Computed values

PET-MAD-S 1.6+D3(BJ) (machine-learned potential) predicts that In₃Al₂P₂As₃ (space group #44) has a unit cell volume of 493.7 Å³, a number of formula units Z of 2 and a volume per atom of 24.69 Å³.
r2SCAN gives ZrPd (space group #129) a volume of the unit cell (4 atoms) of 74.76 Å³.